{"formula": "ZnTe, doped with 10^18.3 cm⁻³ P, grown at 625 °C with anion share 0.4", "xc": "Our DFT code (r2SCAN)", "log10 of the holes per cm³": 18.15, "acceptor level [eV]": 0.0447, "supersaturation [eV]": -0.523}
{"formula": "WSe2, doped with 10^19 cm⁻³ Nb, grown at 1100 °C with anion share 0.75", "xc": "VASP (PBEsol with hybrid band edges)", "log10 of the holes per cm³": 18.17, "log10 of the solubility per cm³": 20.85, "supersaturation [eV]": -1.07}
{"formula": "germanium (dopant: gallium, concentration: 10^20.29 atoms/cm³, growth temperature: 550 °C)", "xc": "HSE (25% exact exchange in Si, 33% in Ge) defect energies with mass action", "log10 of the holes per cm³": 20.29}
{"formula": "CuAlO2 with 50% CuGaO2, doped with 10^19.9 cm⁻³ Mg, grown at 700 °C with anion share 0.9 and copper share 1 and 10^−2 bar of hydrogen, annealed at 600 °C", "xc": "Our DFT code (r2SCAN)", "remark": "hydrogen from H2 or its compound with the anion, whichever gives it the lower chemical potential", "log10 of the holes per cm³": 18.73, "supersaturation [eV]": -0.550}
{"formula": "GaP with 24% GaAs, doped with 10^18.5 cm⁻³ Be, grown at 950 °C with anion share 0.5", "xc": "Our DFT code (r2SCAN)", "log10 of the holes per cm³": 18.43, "acceptor level [eV]": 0.0347, "log10 of the solubility per cm³": 20.37, "supersaturation [eV]": -0.931}
{"formula": "WSe2, doped with 10^19.7 cm⁻³ As, grown at 1100 °C with anion share 0.15 and 10^−3.5 bar of hydrogen, annealed at 425 °C", "xc": "VASP (PBEsol with hybrid band edges)", "log10 of the holes per cm³": 18.46, "acceptor level [eV]": 0.189, "log10 of the compensating charge per cm³": 12.05, "supersaturation [eV]": -0.0828}
{"formula": "CuI doped to 10^16 cm⁻³ with lithium and grown at 150 °C with the anion chemical potential a fraction 0.8 of the way from the anion-poor to the anion-rich limit", "xc": "VASP (PBEsol with hybrid band edges)", "log10 of the holes per cm³": 18.49, "acceptor level [eV]": 0.150, "log10 of the compensating charge per cm³": 15.51}
{"formula": "GaSe doped to 10^17.7 cm⁻³ with cadmium and grown at 900 °C with the anion chemical potential a fraction 1 of the way from the anion-poor to the anion-rich limit", "xc": "VASP (PBEsol with hybrid band edges)", "log10 of the holes per cm³": 16.43, "log10 of the compensating charge per cm³": 17.14, "log10 of the solubility per cm³": 17.95, "supersaturation [eV]": -0.107}
{"formula": "CdTe doped to 10^17.75 cm⁻³ with silver and grown at 1000 °C with the anion chemical potential a fraction 0.2 of the way from the anion-poor to the anion-rich limit", "xc": "Our DFT code (r2SCAN)", "log10 of the holes per cm³": 17.80, "acceptor level [eV]": 0.0701, "log10 of the solubility per cm³": 19.21, "supersaturation [eV]": -0.503}
{"formula": "4H-SiC, doped with 10^20.7 cm⁻³ Al, grown at 1750 °C with anion share 0.8 and 10^0 bar of hydrogen", "xc": "Our DFT code (r2SCAN)", "remark": "hydrogen from H2 or its compound with the anion, whichever gives it the lower chemical potential", "log10 of the holes per cm³": 20.70, "acceptor level [eV]": 0.160, "log10 of the solubility per cm³": 20.20, "supersaturation [eV]": 0.444}
{"formula": "GaP, doped with 10^17 cm⁻³ C, grown at 900 °C with anion share 0", "xc": "Our DFT code (r2SCAN)", "log10 of the holes per cm³": 16.98, "acceptor level [eV]": 0.0392, "log10 of the solubility per cm³": 16.52, "supersaturation [eV]": 0.120}
{"formula": "silicon containing 10^19.4 aluminum atoms per cm³ as grown in a 10^−3.5 bar hydrogen ambient at 1200 °C", "xc": "VASP (PBEsol with hybrid band edges)", "log10 of the holes per cm³": 19.40, "log10 of the solubility per cm³": 19.59, "supersaturation [eV]": -0.0844}